{"compound": "NbNiGe", "space_group": "I4/mmm", "method": "r²SCAN", "Nb 4d orbital occupancy per atom": 4.4, "DOS-weighted average of E − EF over occupied Nb 4d states [eV]": -2.60, "Ni 3d orbital occupancy per atom": 8.8, "DOS-weighted average of E − EF over occupied Ni 3d states [eV]": -2.37, "Ge 4s orbital occupancy per atom": 1.3, "DOS-weighted average of E − EF over occupied Ge 4s states [eV]": -9.90}
{"compound": "YSb3S6", "space_group": "P21/m, no. 11", "method": "r²SCAN+rVV10", "Pugh's ductility index (B/G)": 1.71, "speed of longitudinal sound waves [km/s]": 3.74, "shear wave velocity [km/s]": 2.14, "Debye sound velocity vD [km/s]": 2.38, "Debye temperature θD [K]": 244, "minimum phonon thermal conductivity [W/m-K]": 0.53}
{"compound": "Hg3HfS2Cl6", "space_group": "P21/c, no. 14", "method": "r²SCAN+rVV10 shifted to the HSE06 gap", "direct absorption onset at α = 1 μm⁻¹ [eV]": 4.29, "calculated absorption onset energy minus bandgap [eV]": 0.26, "direct absorption onset at α = 10 μm⁻¹ [eV]": 4.62, "absorption coefficient at 589 nm from direct transitions [per μm]": 0.00, "limiting efficiency of a 0.5-micrometre-thick solar cell based on the direct absorption spectrum [%]": 0.0}
{"compound": "BaMnCuAs2", "space_group": "I-4m2", "method": "r²SCAN", "Js [T]": 0.42, "spin polarization at EF [%]": 100}
{"compound": "InGa3As4", "space_group": "P-43m, no. 215", "system": "vacant As site", "method": "r²SCAN+rVV10 with HSE06 band edges", "zero-phonon line for hole capture in charge state 0 [eV]": 0.54, "Franck-Condon shift dFC for capture of a hole by a center of charge 0 [eV]": 0.35, "mean phonon energy of the q → q + 1 hole-capture transition with q = 0 [meV]": 13, "lower bound on the Huang–Rhys factor S for hole capture in charge state 0": 26.3, "classical hole capture barrier from the configuration coordinate diagram (initial charge 0) [eV]": 0.03}
{"compound": "YNi6P4", "space_group": "P-6m2, no. 187", "method": "r²SCAN", "imaginary dielectric function ε2 (interband only) at 3 eV": 11, "imaginary dielectric function ε2 (interband only) at 5 eV": 7.7}
{"compound": "Cd2TeSe", "space_group": "P-4m2, no. 115", "system": "native Te interstitial", "method": "r²SCAN+rVV10 with HSE06 band edges", "zero-phonon line for electron capture in charge state +1 [eV]": 1.04, "lattice relaxation energy for electron capture by the +1 charge state [eV]": 0.30, "average phonon energy ⟨ħω⟩ for electron trapping at a defect of charge +1 [meV]": 14, "Huang–Rhys factor (lower bound) for electron capture in the +1 charge state": 21.7, "classical barrier height Eb for radiationless electron capture at defect charge +1 [eV]": 0.47, "luminescence peak if a centre of charge +1 captures an electron radiatively [eV]": 0.75}
{"compound": "La6RuSe5", "space_group": "C2/m, no. 12", "method": "r²SCAN+rVV10", "Se 4p orbital occupancy per atom": 4.5, "DOS-weighted average of E − EF over occupied Se 4p states [eV]": -4.12}
{"compound": "ScAgPb", "space_group": "F-43m, no. 216", "method": "GGA-PBEsol", "minimum optical phonon frequency ω_min at the Γ point (imaginary modes negative) [cm⁻¹]": 137.2}
{"compound": "CsCu5Se3", "space_group": "Pmma", "method": "r²SCAN", "shortest Cu–Se distance [angstrom]": 2.36, "shortest Cs–Se distance [angstrom]": 3.59}
{"compound": "Ni4Cu2Ag2InSn3", "space_group": "Imm2, no. 44", "method": "SG4", "remark": "doubtful: it includes the strain energy of another functional's geometry", "formation energy referenced to the Amm2 phases of Ni2CuAgIn2 and Ni2CuAgSn2 [meV/atom]": -10.88}
{"compound": "InAl3Sb4", "space_group": "P-43m, no. 215", "system": "electron transport", "method": "r²SCAN+SOC", "remark": "The undoped crystal's own electrons and holes change the coefficient by 10 μV/K or more up to 10¹⁸ per cm³ at 900 K, and the second set's often at heavier doping and lower temperature too. Those values hang on the gap, and on giving electrons and holes the same relaxation time. r2SCAN usually makes a gap too narrow. HSE06 gives these bands a gap of 1.27 eV", "maximum power factor per unit relaxation time (PF/τ) at 300 K [×10¹⁰ W/(m K² s)]": 19, "maximum power factor per unit relaxation time (PF/τ) at 600 K [×10¹⁰ W/(m K² s)]": 62, "maximum power factor per unit relaxation time (PF/τ) at 900 K [×10¹⁰ W/(m K² s)]": 110}